Calculated properties

Zr5O3 (space group Cmc2_1, no. 36)
functional: r2SCAN meta-GGA
cell volume V (64 atoms): 970.9 Å³

ZnSb2 (space group I4_122, no. 98)
functional: r²SCAN+rVV10
cell volume V (Z = 4): 327.1 Å³

Ir4Mn5NaAs (space group P4/nmm, no. 129)
functional: r2SCAN meta-GGA
cell volume V (22 atoms): 335.5 Å³

Sr5O3 (space group R-3m, no. 166)
functional: r2SCAN meta-GGA
cell volume V (hexagonal axes): 589.7 Å³
number of atoms in the cell: 24
volume per atom: 24.57 Å³

ZrI3 (space group Pmmn, no. 59)
functional: MACE-MPA-0 (a learned potential that was trained on PBE), at its own relaxed structure and not DFT's
remark: in space group P6_3/mcm
cell volume V: 705.8 Å³
number of atoms in the cell: 16
volume per atom: 44.11 Å³

TiNiLi2S4 (space group P2/m, no. 10)
functional: DFT (PBEsol)
cell volume V: 121.3 Å³
number of formula units Z: 1

CuNi3Co4 (space group P2/m, no. 10)
functional: EAM (force field)
cell volume V: 89.03 Å³
number of atoms in the cell: 8

V2Co3O8 (space group P-1, no. 2)
functional: HSE06 hybrid DFT
cell volume V (13 atoms): 162.1 Å³

Ni5MnPtFe (space group P4/mmm, no. 123)
functional: r2SCAN meta-GGA
cell volume V: 93.78 Å³
number of atoms in the cell: 8

TiS (space group F-43m, no. 216)
functional: DFT (PBE)
cell volume V (8 atoms): 162.9 Å³

VTi2O6 (space group P4_2/mnm, no. 136)
functional: HSE06 hybrid DFT
cell volume V: 181.6 Å³
number of atoms in the cell: 18

URaN3 (space group Pm-3m, no. 221)
functional: DFT (PBE)
cell volume V (Z = 1): 84.05 Å³

K2RbP (space group Fm-3m, no. 225)
functional: r2SCAN meta-GGA
cell volume V: 509.4 Å³
number of formula units Z: 4

4H-MnBaO3
functional: DFT (PBEsol)
remark: not the ground state
cell volume V: 250.8 Å³
number of atoms in the cell: 20

Sn (space group R-3m, no. 166)
functional: HSE12s
cell volume V (hexagonal axes): 242.8 Å³
number of atoms in the cell: 9
volume per atom: 26.98 Å³

Ga2CoNb6 (space group P-62m, no. 189)
functional: r2SCAN meta-GGA
cell volume V: 149.8 Å³
number of formula units Z: 1